First-principles data

BiRbO₃ (Pm3̄m) by PET-OMat-S (machine-learned potential) → unit cell volume (5 atoms) 81.67 Å³
TaKTe₃ (P6₃/mmc) by r2SCAN → unit-cell volume (Z = 2) 346.7 Å³
Ti2SiF2 (P-3m1) by r2SCAN+D3(BJ) → cell volume (Z = 1) 62.66 Å³
SnCdK₂S₄ (I4̄2m) by r2SCAN → unit cell volume 411.7 Å³, number of atoms in the cell 16, volume per atom 25.73 Å³
SnHg2Cd2S5 (Imm2) by PBEsol → cell volume V 529.5 Å³, number of formula units Z 2
YNbO₄ (yttrium niobate) (P2₁) by SevenNet-0 (machine-learned potential) → unit cell volume 150.0 Å³, number of formula units Z 2
Pd₈Si₂Bi (C2/m) by PBEsol → unit cell volume 337.0 Å³, number of formula units Z 2, volume per atom 15.32 Å³
AgLi₂AsS₄ (I4̄2m) by r2SCAN → unit cell volume (16 atoms) 332.3 Å³
B4N3P (Imm2) by PBE+D3(BJ) → conventional cell volume 168.6 Å³, number of atoms in the cell 16
PtTaSe₃Te (Cm) by r2SCAN+D3(BJ) → unit-cell volume (Z = 2) 282.5 Å³
Na₂HCl (P4/mmm) by MS0 → unit cell volume (4 atoms) 76.69 Å³, volume per atom 19.17 Å³
Zr2CdZn2 (I4/mmm) by r2SCAN → conventional cell volume (10 atoms) 186.3 Å³, volume per atom 18.63 Å³
Nb₃Li₂Si₄ (Amm2) by PBEsol → unit cell volume 254.0 Å³, number of atoms in the cell 18, volume per atom 14.11 Å³
PtOs₄Re₃ (P6̄m2) by r2SCAN → unit cell volume 114.6 Å³, number of atoms in the cell 8
Bi₂SrO₆ (P3̄1m) by r2SCAN0 → cell volume V (Z = 1) 140.5 Å³
Sn₂Mg₂K₃Rb (Pm) by r2SCAN → unit cell volume 321.9 Å³, number of formula units Z 1
InNbHfC (P6₃mc) by r2SCAN → volume of the unit cell 132.5 Å³, number of formula units Z 2, volume per atom 16.56 Å³
MoWO₃ (R3̄) by r2SCAN+U → cell volume V (hexagonal axes) 360.0 Å³, number of formula units Z 6
3R-gallium selenide by HSE06+D3 → volume of the conventional unit cell (hexagonal axes) 301.1 Å³, number of atoms in the cell 12
Co₄P (P2₁3) by r2SCAN → volume of the unit cell (20 atoms) 211.6 Å³
NdScO₃ (neodymium scandate) (Pnma) by r2SCAN → unit cell volume 259.6 Å³, number of atoms in the cell 20
BaCuSi₂O₆ (Han purple) (Pc) by HSE06 → volume of the conventional unit cell 1118 Å³, number of formula units Z 8
AgCuI2 (P-4m2) by r2SCAN+rVV10 → unit cell volume (Z = 2) 243.2 Å³
BeZnO₂ (Pna2₁) by r2SCAN → volume of the conventional unit cell 430.6 Å³, number of atoms in the cell 48